Simulation summary

MoMgN2 (P6_3/mmc, #194), (0001) surface plane | r2SCAN+rVV10 | E_surf: 2.99 J/m²
Sn2TiMg2Se8 (P2_12_12_1, #19), (100) surface plane | DFT-r2SCAN | E_surf: 0.20 J/m²
IrCdSr3O6 (R-3c, #167), (01-12) surface plane | DFT-r2SCAN | E_surf: 1.16 J/m²
Ba2Au (I4/mcm), (100) surface, 3.9 Å film | DFT-HSE06 (remark: doubtful: it includes the strain energy of another functional's geometry) | E_surf: 0.37 J/m²
NbBi6O12 (R-3, #148), (11-20) surface plane | DFT-r2SCAN | E_surf: 0.33 J/m²
Tl2HgTe (R-3m, #166), (0001) surface plane | r2SCAN+rVV10 | E_surf: 0.32 J/m²
Ag2Pd (I4/mmm, #139), (001) surface plane, 11.8 Å slab | DFT-r2SCAN | E_surf: 1.05 J/m²
LaCo2Zn5 (Immm), (010) surface, 7.2 Å film | HSE12s (remark: doubtful: it includes the strain energy of another functional's geometry) | E_surf: 1.15 J/m²
Hf3C2O (C2/m, #12), (10-2) surface plane | DFT-r2SCAN | E_surf: 1.88 J/m²
InHf2 (P6_3/mmc, #194), (0001) surface plane | DFT-r2SCAN | E_surf: 1.43 J/m²
MoPb14KS16 (I4/mmm, #139), (112) surface plane | r2SCAN+rVV10 | E_surf: 0.48 J/m²
FeMnTiK3As4 (Aem2, #39), (013) surface plane | r2SCAN+rVV10 | E_surf: 0.50 J/m²